compound & symmetry & method & result \\
\hline
Ga2BN3 & R3 & DFT-PBEsol & conventional cell volume (hexagonal axes, Z = 6) 336.1 Å³; volume per atom 9.335 Å³ \\
Al1 Co1 Li1 Nb1 & F$\bar{4}$3m, No. 216 & DFT (r2SCAN) & conventional cell volume (Z = 4) 207.1 Å³ \\
Br6 Pb1 Te1 & R$\bar{3}$, No. 148 & r2SCAN+rVV10 & conventional cell volume (hexagonal axes, Z = 3) 796.6 Å³ \\
As6 Ca3 La3 Mg2 & R3, No. 146 & DFT (r2SCAN) & conventional cell volume (hexagonal axes) 1126 Å³; number of formula units Z 3 \\